Calculated properties

According to r2SCAN, PbBi2Ta2O9 (Cmcm, No. 63) has an electrons per atom (filled shells, Bi 6p) of 1.3, a band centre from the valence band top (filled shells, Bi 6p) of -3.70 eV, an electrons per atom (filled shells, Ta 5d) of 2.3, a band centre from the valence band top (filled shells, Ta 5d) of -4.20 eV, an electrons per atom (filled shells, O 2p) of 4.9 and a band centre from the valence band top (filled shells, O 2p) of -2.77 eV.

According to r2SCAN, YMg6Zr (P-6m2, No. 187) has an electrons per atom (filled shells, Y 4d) of 3.0, a band centre from the Fermi level (filled shells, Y 4d) of -1.16 eV, an electrons per atom (filled shells, Zr 4d) of 3.9 and a band centre from the Fermi level (filled shells, Zr 4d) of -0.99 eV.

According to r2SCAN, SrTiPt2Al (I-4m2) has an electrons per atom (filled shells, Ti 3d) of 2.8, a band centre from the Fermi level (filled shells, Ti 3d) of -2.38 eV, an electrons per atom (filled shells, Pt 5d) of 9.0, a band centre from the Fermi level (filled shells, Pt 5d) of -3.99 eV, an electrons per atom (filled shells, Al 3p) of 2.4 and a band centre from the Fermi level (filled shells, Al 3p) of -3.36 eV.

According to r2SCAN, Cr2Ir3Zn (P4/mmm, No. 123) has an electrons per atom (filled shells, Cr 3d) of 4.9, a band centre from the Fermi level (filled shells, Cr 3d) of -2.14 eV, an electrons per atom (filled shells, Ir 5d) of 8.1, a band centre from the Fermi level (filled shells, Ir 5d) of -3.06 eV, an electrons per atom (filled shells, Zn 3d) of 9.9 and a band centre from the Fermi level (filled shells, Zn 3d) of -7.26 eV.

According to r2SCAN+U, FeInF6 (R-3) has an electrons per atom (filled shells, Fe 3d) of 5.5, a band centre from the valence band top (filled shells, Fe 3d) of -5.06 eV, an electrons per atom (filled shells, In 5s) of 0.4, a band centre from the valence band top (filled shells, In 5s) of -4.91 eV, an electrons per atom (filled shells, In 5p) of 0.5 and a band centre from the valence band top (filled shells, In 5p) of -3.09 eV.

According to r2SCAN, AmClF (P4/nmm) has an electrons per atom (filled shells, F 2p) of 5.5 and a band centre from the valence band top (filled shells, F 2p) of -7.46 eV.

At the r2SCAN+rVV10 level, FrTlCl2 (R-3m, No. 166) shows an electrons per atom (filled shells, Tl 6s) of 1.9, a band centre from the valence band top (filled shells, Tl 6s) of -2.99 eV, an electrons per atom (filled shells, Tl 6p) of 0.7, an electrons per atom (filled shells, Cl 3p) of 5.6 and a band centre from the valence band top (filled shells, Cl 3p) of -1.38 eV.

According to r2SCAN+rVV10, AgTi3Te6 (R-3) has an electrons per atom (filled shells, Ag 4d) of 9.8, a band centre from the Fermi level (filled shells, Ag 4d) of -4.85 eV, an electrons per atom (filled shells, Ti 3d) of 2.8, a band centre from the Fermi level (filled shells, Ti 3d) of -2.37 eV, an electrons per atom (filled shells, Te 5s) of 1.8 and a band centre from the Fermi level (filled shells, Te 5s) of -11.50 eV.

According to r2SCAN, V2Cr6Mn (C2/m, No. 12) has an electrons per atom (filled shells, V 3d) of 3.9, a band centre from the Fermi level (filled shells, V 3d) of -1.49 eV, an electrons per atom (filled shells, Cr 3d) of 5.1, a band centre from the Fermi level (filled shells, Cr 3d) of -1.94 eV, an electrons per atom (filled shells, Mn 3d) of 5.7 and a band centre from the Fermi level (filled shells, Mn 3d) of -2.52 eV.

According to r2SCAN, NaYbSiO4 (Pnma, No. 62) has an electrons per atom (filled shells, O 2p) of 5.1 and a band centre from the valence band top (filled shells, O 2p) of -2.51 eV.

At the r2SCAN+rVV10 level, Ba2LaIn2Bi4 (C2/m, No. 12) shows an electrons per atom (filled shells, Ba 5p) of 6.0, a band centre from the Fermi level (filled shells, Ba 5p) of -14.70 eV, an electrons per atom (filled shells, La 5d) of 2.0, an electrons per atom (filled shells, La 4f) of 0.2, a band centre from the Fermi level (filled shells, La 4f) of -1.46 eV and an electrons per atom (filled shells, In 5s) of 1.3.

According to r2SCAN+rVV10, Nb2WS6 (C2/m, No. 12) has an electrons per atom (filled shells, W 5d) of 4.9, a band centre from the Fermi level (filled shells, W 5d) of -3.37 eV, an electrons per atom (filled shells, Nb 4d) of 3.9, an electrons per atom (filled shells, S 3p) of 4.4 and a band centre from the Fermi level (filled shells, S 3p) of -3.49 eV.

At the r2SCAN level, HfZr5Ga3 (P6_3/mcm, No. 193) shows an electrons per atom (filled shells, Ga 4p) of 2.4 and a band centre from the Fermi level (filled shells, Ga 4p) of -2.16 eV.

According to r2SCAN+rVV10, Ba5RhBi2 (Pbam, No. 55) has an electrons per atom (filled shells, Ba 5p) of 6.0, a band centre from the Fermi level (filled shells, Ba 5p) of -14.22 eV, an electrons per atom (filled shells, Rh 4d) of 9.1, a band centre from the Fermi level (filled shells, Rh 4d) of -1.88 eV, an electrons per atom (filled shells, Bi 6s) of 1.8 and a band centre from the Fermi level (filled shells, Bi 6s) of -10.28 eV.

According to r2SCAN, TiGeSb (P4/nmm, No. 129) has an electrons per atom (filled shells, Ti 3d) of 3.0, a band centre from the Fermi level (filled shells, Ti 3d) of -1.56 eV, an electrons per atom (filled shells, Ge 4s) of 1.4, a band centre from the Fermi level (filled shells, Ge 4s) of -8.58 eV, an electrons per atom (filled shells, Ge 4p) of 2.8 and a band centre from the Fermi level (filled shells, Ge 4p) of -3.51 eV.

According to r2SCAN, La2Ir3CuGe4 (P-4m2, No. 115) has an electrons per atom (filled shells, Cu 3d) of 9.7, a band centre from the Fermi level (filled shells, Cu 3d) of -3.34 eV, an electrons per atom (filled shells, Ge 4s) of 1.4, a band centre from the Fermi level (filled shells, Ge 4s) of -9.19 eV, an electrons per atom (filled shells, Ge 4p) of 2.8 and a band centre from the Fermi level (filled shells, Ge 4p) of -3.64 eV.

At the r2SCAN+rVV10 level, CrRhTe4 (P2/m, No. 10) shows an electrons per atom (filled shells, Cr 3d) of 4.9, a band centre from the Fermi level (filled shells, Cr 3d) of -1.95 eV, an electrons per atom (filled shells, Rh 4d) of 8.3, a band centre from the Fermi level (filled shells, Rh 4d) of -2.66 eV, an electrons per atom (filled shells, Te 5s) of 1.8 and a band centre from the Fermi level (filled shells, Te 5s) of -11.26 eV.

According to r2SCAN, Ag2SnTeO6 (C2/m) has an electrons per atom (filled shells, Ag 4d) of 9.9, a band centre from the valence band top (filled shells, Ag 4d) of -1.25 eV, an electrons per atom (filled shells, Sn 5s) of 0.6, a band centre from the valence band top (filled shells, Sn 5s) of -7.95 eV, an electrons per atom (filled shells, Sn 5p) of 0.9 and a band centre from the valence band top (filled shells, Sn 5p) of -5.68 eV.

According to r2SCAN, Mg3CuGa12 (P4/mmm, No. 123) has an electrons per atom (filled shells, Cu 3d) of 9.7, a band centre from the Fermi level (filled shells, Cu 3d) of -3.25 eV, an electrons per atom (filled shells, Ga 4s) of 1.3, a band centre from the Fermi level (filled shells, Ga 4s) of -5.68 eV, an electrons per atom (filled shells, Ga 4p) of 2.2 and a band centre from the Fermi level (filled shells, Ga 4p) of -4.10 eV.

According to r2SCAN+rVV10, Rb3Ce2MgS6 (C2/m, No. 12) has an electrons per atom (filled shells, Rb 4p) of 6.0, a band centre from the Fermi level (filled shells, Rb 4p) of -11.25 eV, an electrons per atom (filled shells, Ce 5d) of 2.0, an electrons per atom (filled shells, Ce 4f) of 1.1, a band centre from the Fermi level (filled shells, Ce 4f) of -0.91 eV and an electrons per atom (filled shells, S 3p) of 4.9.

At the r2SCAN level, Mg6Ni7Al16 (Fm-3m, No. 225) shows an electrons per atom (filled shells, Ni 3d) of 8.9, a band centre from the Fermi level (filled shells, Ni 3d) of -2.73 eV, an electrons per atom (filled shells, Al 3p) of 2.6 and a band centre from the Fermi level (filled shells, Al 3p) of -4.25 eV.

According to r2SCAN, LaYRhGe (Amm2, No. 38) has an electrons per atom (filled shells, La 5d) of 2.2, a band centre from the Fermi level (filled shells, La 5d) of -2.28 eV, an electrons per atom (filled shells, La 4f) of 0.2, a band centre from the Fermi level (filled shells, La 4f) of -1.90 eV, an electrons per atom (filled shells, Y 4d) of 1.8 and a band centre from the Fermi level (filled shells, Y 4d) of -2.14 eV.

At the r2SCAN level, VCrFe2 (Cmm2) shows an electrons per atom (filled shells, V 3d) of 4.0, a band centre from the Fermi level (filled shells, V 3d) of -1.83 eV, an electrons per atom (filled shells, Cr 3d) of 5.2, a band centre from the Fermi level (filled shells, Cr 3d) of -2.10 eV, an electrons per atom (filled shells, Fe 3d) of 6.8 and a band centre from the Fermi level (filled shells, Fe 3d) of -2.48 eV.

At the r2SCAN level, Ag3Sb (Pmm2, No. 25) shows an electrons per atom (filled shells, Ag 4d) of 9.9, a band centre from the Fermi level (filled shells, Ag 4d) of -4.90 eV, an electrons per atom (filled shells, Sb 5s) of 1.8, a band centre from the Fermi level (filled shells, Sb 5s) of -9.42 eV, an electrons per atom (filled shells, Sb 5p) of 3.7 and a band centre from the Fermi level (filled shells, Sb 5p) of -3.69 eV.

According to r2SCAN+U, Li4MnNb2WO12 (P1, No. 1) has an electrons per atom (filled shells, Mn 3d) of 4.8, a band centre from the valence band top (filled shells, Mn 3d) of -3.59 eV, an electrons per atom (filled shells, Nb 4d) of 2.5, a band centre from the valence band top (filled shells, Nb 4d) of -3.66 eV, an electrons per atom (filled shells, W 5d) of 2.9 and a band centre from the valence band top (filled shells, W 5d) of -4.69 eV.

At the r2SCAN level, SrRuRh2Ga4 (R-3m, No. 166) shows an electrons per atom (filled shells, Ga 4p) of 2.1 and a band centre from the Fermi level (filled shells, Ga 4p) of -3.23 eV.

At the r2SCAN+rVV10 level, RbCuTe (P-6m2, No. 187) shows an electrons per atom (filled shells, Rb 4p) of 6.0, a band centre from the valence band top (filled shells, Rb 4p) of -12.20 eV, an electrons per atom (filled shells, Cu 3d) of 9.9, a band centre from the valence band top (filled shells, Cu 3d) of -2.49 eV, an electrons per atom (filled shells, Te 5s) of 1.8 and a band centre from the valence band top (filled shells, Te 5s) of -11.48 eV.

At the r2SCAN level, Pt3In2 (P6_3/mmc, No. 194) shows an electrons per atom (filled shells, Pt 5d) of 9.0, a band centre from the Fermi level (filled shells, Pt 5d) of -3.16 eV, an electrons per atom (filled shells, In 5s) of 1.2, a band centre from the Fermi level (filled shells, In 5s) of -5.87 eV, an electrons per atom (filled shells, In 5p) of 1.9 and a band centre from the Fermi level (filled shells, In 5p) of -3.99 eV.

At the r2SCAN level, Nb6Fe7 μ phase shows an electrons per atom (filled shells, Nb 4d) of 4.3, a band centre from the Fermi level (filled shells, Nb 4d) of -2.14 eV, an electrons per atom (filled shells, Fe 3d) of 6.7 and a band centre from the Fermi level (filled shells, Fe 3d) of -2.58 eV.

At the r2SCAN level, LiTlPbO4 (Imma, No. 74) shows an electrons per atom (filled shells, Tl 6s) of 0.8, a band centre from the valence band top (filled shells, Tl 6s) of -4.96 eV, an electrons per atom (filled shells, Tl 6p) of 0.7, a band centre from the valence band top (filled shells, Tl 6p) of -2.58 eV, an electrons per atom (filled shells, Pb 6s) of 0.9 and a band centre from the valence band top (filled shells, Pb 6s) of -6.61 eV.

At the r2SCAN level, KCuRe2O8 (P-3) shows an electrons per atom (filled shells, K 3p) of 6.0, a band centre from the valence band top (filled shells, K 3p) of -13.89 eV, an electrons per atom (filled shells, Cu 3d) of 9.6, a band centre from the valence band top (filled shells, Cu 3d) of -0.62 eV, an electrons per atom (filled shells, Re 5d) of 3.9 and a band centre from the valence band top (filled shells, Re 5d) of -7.05 eV.

According to r2SCAN, Sc6SiAs2Se3 (C2/m) has an electrons per atom (filled shells, As 4p) of 4.1, a band centre from the Fermi level (filled shells, As 4p) of -3.39 eV, an electrons per atom (filled shells, Se 4p) of 4.8 and a band centre from the Fermi level (filled shells, Se 4p) of -4.72 eV.